{"compound": "RbK2LaCl6", "space_group": "R3", "system": "+4.5% uniaxial strain along [0001], other dimensions held", "method": "r2SCAN", "lowest zone-centre optic mode frequency (negative when imaginary) [cm-1]": 51.29, "relative permittivity εr (electronic contribution, averaged over directions)": 2.266, "orientationally averaged refractive index in the long-wavelength limit": 1.506, "ne − no": -0.001}
{"compound": "Al₃Ba₃Ge₂SbO₁₄", "space_group": "P321", "system": "at the lattice parameters of Ba₃Ga₃Ge₂SbO₁₄", "method": "PBEsol", "lowest zone-centre optic mode frequency (negative when imaginary) [cm-1]": 77.25, "relative permittivity εr (electronic contribution, averaged over directions)": 3.396, "orientationally averaged refractive index in the long-wavelength limit": 1.843, "ne − no": 0.002}
{"compound": "Sn₂Ir₂Cd", "space_group": "P-3m1", "method": "HISS", "lowest zone-centre optic mode frequency (negative when imaginary) [cm-1]": 82.79}
{"compound": "ordered AlP₀.₈As₀.₂", "space_group": "I-4", "system": "at 1.5 gigapascals", "method": "r2SCAN", "lowest zone-centre optic mode frequency (negative when imaginary) [cm-1]": 147.9, "isotropic average of the lattice thermal conductivity tensor at 300 K [W/mK]": 50.68, "300 K lattice thermal conductivity (LTC) transverse to the c axis [W/mK]": 50.60, "lattice thermal conductivity κL along c at 300 K [W/mK]": 50.84, "direction-averaged lattice contribution to the thermal conductivity at 300 K with every element isotopically pure [W/mK]": 50.68}
{"compound": "ordered HgS₀.₂₅Se₀.₇₅", "space_group": "Cm", "method": "MACE-MPA-0 (machine-learned potential)", "lowest zone-centre optic mode frequency (negative when imaginary) [cm-1]": 20.71}
{"compound": "ordered TiW₀.₅Mo₀.₅SSe₃", "space_group": "Pmm2", "system": "-2% equibiaxial strain in (010)", "method": "rVV10", "lowest zone-centre optic mode frequency (negative when imaginary) [cm-1]": 20.21}
{"compound": "ordered Ba₀.₂₅Ca₀.₇₅ZnGe", "space_group": "C2/m", "system": "uniaxial strain ε = -0.8% along [001]", "method": "r2SCAN", "lowest zone-centre optic mode frequency (negative when imaginary) [cm-1]": 62.44}
{"compound": "AuNi₄Sc", "space_group": "F-43m", "method": "HSE06", "lowest zone-centre optic mode frequency (negative when imaginary) [cm-1]": 118.6}
{"compound": "Hg₅CdS₄Te₂", "space_group": "P3m1", "method": "r2SCAN", "lowest zone-centre optic mode frequency (negative when imaginary) [cm-1]": 12.98}
{"compound": "ordered Hg₀.₈Mg₀.₂S", "space_group": "R-3m", "method": "r2SCAN", "lowest zone-centre optic mode frequency (negative when imaginary) [cm-1]": -160.8}
{"compound": "BaSn2Te3", "space_group": "P-3m1", "method": "rVV10+SOC", "lowest zone-centre optic mode frequency (negative when imaginary) [cm-1]": 22.07}
{"compound": "CuAl", "space_group": "P6/mmm", "system": "on the lattice of NiAl", "method": "r2SCAN", "lowest zone-centre optic mode frequency (negative when imaginary) [cm-1]": 60.09}
{"compound": "Ag₂SrGeS₄", "space_group": "I222", "method": "HSE06", "lowest zone-centre optic mode frequency (negative when imaginary) [cm-1]": 40.39}
{"compound": "ordered Hg₀.₇₅Cd₀.₂₅S₀.₅Se₀.₅", "space_group": "Cmm2", "method": "PET-MAD-S 1.6 (machine-learned potential)", "lowest zone-centre optic mode frequency (negative when imaginary) [cm-1]": 17.89}
{"compound": "CrYF₆", "space_group": "R-3", "system": "-1.5% equibiaxial strain in (0001)", "method": "r2SCAN", "lowest zone-centre optic mode frequency (negative when imaginary) [cm-1]": 53.26}
{"compound": "AgScSe₂", "space_group": "R3m", "system": "uniaxial strain ε = +1.5% along [0001]", "method": "PBEsol", "lowest zone-centre optic mode frequency (negative when imaginary) [cm-1]": 55.23}